Simulation summary

AgGa5S8 (space group P-42m); r2SCAN; volume per atom: 21.8 A^3/atom
Y2BeC2 (space group I4/mmm); r²SCAN+rVV10; volume per atom: 15.3 A^3/atom
MgAs2 (space group P2_1/m); r2SCAN; volume per atom: 20.3 A^3/atom
Cs2Pu2ZrS6 (space group C2/m); r²SCAN+rVV10; volume per atom: 30.7 A^3/atom
C18H9BO3 (space group C2/c); r²SCAN+rVV10; volume per atom: 9.4 A^3/atom
MgPb2Sn2Se5 (space group R3m); r2SCAN; volume per atom: 26.9 A^3/atom
VPd (space group Pmma); LDA; volume per atom: 13.3 A^3/atom
Ti3PtP2 (space group Pm); r²SCAN+rVV10; volume per atom: 15.6 A^3/atom
C21H30AuF6Sb (space group R3); r²SCAN+rVV10; volume per atom: 8.6 A^3/atom
Y2Pd5Si2 (space group P4/mmm); vdW-DF3-opt1; volume per atom: 16.9 A^3/atom
KAuCdS2 (space group P2/c), uniaxially strained by -0.5% along [100]; PET-OMat-S+D3(BJ) (machine-learned potential); volume per atom: 25.3 A^3/atom
NaBa4Cu3S4F4 (space group P-42m); HSE06; volume per atom: 20.0 A^3/atom
SNF (space group P-42_1c); vdW-DF3-opt1; volume per atom: 14.2 A^3/atom
Nb3Ru6InGa2 (space group Immm); HSE12s; volume per atom: 14.8 A^3/atom
Ba2Cu6As3 (space group P-62m); r2SCAN; volume per atom: 21.3 A^3/atom
Al3BN4 (space group P-43m), at 4.5 GPa; PBEsol; volume per atom: 9.1 A^3/atom